DFT results

IrDySi [No. 62] by DFT (r2SCAN) => Si a-axis RMS displacement at 298 K 0.068 Å, root-mean-square displacement of silicon atoms along b at 298 K 0.066 Å, square root of the c-axis mean-square displacement (MSD) of Si at 298 K 0.083 Å
Sn6Ti6Zr [No. 191] by DFT (r2SCAN) (remark: metallic, and in good metals electrons carry most of the heat) => ratio of bulk to shear moduli (K/G) 1.51, longitudinal wave velocity 5.22 km/s, speed of sound (transverse waves) 3.10 km/s, mean sound speed 3.43 km/s, T_Debye 374 K, minimal lattice thermal conductivity (k_min) 0.85 W/(m·K)
Sb2OSe2 [P4/nmm] by HSE06+D3 => calculated band-gap energy 0.06 eV
SnBa6O8 [No. 225] by N12 => E_f -2.34 eV per atom
BiNiBa4O8 [No. 65] by TASK => near-Fermi-level density of states (DOS, window half-width ≈ 0.4 eV) 0.141 states/eV per atom
SnMnZnO4 [No. 74] by r²SCAN+U => E_f -1.88 eV per atom
Ir9Zr2Mg [No. 123] by DFT (r2SCAN) => bulk modulus 277 GPa
LiY5Se8 [F-43m] by r²SCAN+rVV10 => energy spacing of the two uppermost valence bands 0.00 eV
Co2Ni3Be4Si2 [Immm], (011) surface by DFT (r2SCAN) => surface formation energy 2.29 J/m2
ZnK2Rb2As2 [No. 166] by r²SCAN+rVV10 => electric field gradient (EFG) Vzz at arsenic nuclei 5.96 ×10²¹ V/m², asymmetry parameter η of the As EFG tensor 0.00, magnitude of the As quadrupole coupling constant 44.8 MHz, As NQR frequency ν_NQR (highest line) 22.4 MHz
cubic magnesium oxide (100)/orthorhombic indium(I) iodide (010) junction by r²SCAN+rVV10 => work of separation W_sep 0.371 J/m2, smallest cross-interface atomic separation 3.09 Å, interfacial dipole shift -0.0578 eV
Np2ScTl3Te6 [No. 12] by r²SCAN+rVV10 => cell volume per atom 34.2 Å^3/atom
PtSn4S8Se2 [No. 8], freestanding sheet, 1 ML by optB88-vdW => surface ionisation energy 6.54 eV
Nb3Si2 [No. 127], Zr_Nb (6-fold site), substituted fraction x = 1/18 by hybrid DFT (HSE06) => substitution energy -0.47 eV
Cu2Pt2Zr [No. 12] by DFT (r2SCAN) => electric field gradient (EFG) Vzz at zirconium nuclei 8.52 ×10²¹ V/m², asymmetry parameter η of the Zr EFG tensor 0.06, magnitude of the Zr quadrupole coupling constant 36.2 MHz, Zr NQR frequency ν_NQR (highest line) 10.9 MHz, electric field gradient (EFG) Vzz at copper nuclei 0.83 ×10²¹ V/m², asymmetry parameter η of the Cu EFG tensor 0.79
In15Mg4Sr [No. 123] by DFT (r2SCAN) => lightness (L*) 95, CIELAB a* (+ red, − green) 0.00, color parameter b* 1, C* value in CIELAB color space 1
AlIr4Sc5 [No. 123] by DFT (r2SCAN) => ε1 at 633 nm -6.8, dielectric loss factor ε″ at 633 nm wavelength 17
Cd2Na3SbO6 [No. 12] by DFT (r2SCAN) => electric field gradient (EFG) Vzz at cadmium nuclei 6.63 ×10²¹ V/m², asymmetry parameter η of the Cd EFG tensor 0.24, electric field gradient (EFG) Vzz at antimony nuclei -2.05 ×10²¹ V/m², asymmetry parameter η of the Sb EFG tensor 0.49, magnitude of the Sb quadrupole coupling constant 26.9 MHz, Sb NQR frequency ν_NQR (highest line) 7.75 MHz
NaYPO4F [No. 12] by DFT (r2SCAN) => shear modulus μ 51 GPa, E-modulus 133 GPa
CrB-type TaB, sheared by +4.5% between the [100] and [010] axes by MACE-MPA-0 (machine-learned potential) => wavenumber of the lowest-lying optical phonon at the Brillouin zone centre (negative if imaginary) 162.9 cm⁻¹
film of tetragonal Ag2BaGeS4 (001) on cubic strontium selenide (100) by r²SCAN+rVV10 with HSE06 band edges => Ev(film) - Ev(substrate) 0.266 eV, Ec(film) - Ec(substrate) -1.05 eV
monoclinic As2Se3(010) surface, Se-terminated, with Se and As beneath, from the bulk band edges by r²SCAN+rVV10 => surface electron affinity (EA) 3.97 eV
Al3P2As [No. 44] by r²SCAN+D3(BJ) (remark: doubtful) => CBM effective mass 0.32 m0
Ga2CaSe4 [No. 70], Ga_Se, Wyckoff position 32h (0.0, 0.09, 0.25), at the chemical potential limit most favourable to the defect by r²SCAN with HSE06 band edges (remark: further charges may be stable) => E_f(q = +3, EF = E_VBM) 0.48 eV, E_f(q = +2, EF = E_VBM) 0.83 eV, E_f(q = +1, EF = E_VBM) 2.00 eV, E_f(q = 0, EF = E_VBM) 3.75 eV, E_f(q = -1, EF = E_VBM) 5.33 eV, E_f(q = -2, EF = E_VBM) 7.50 eV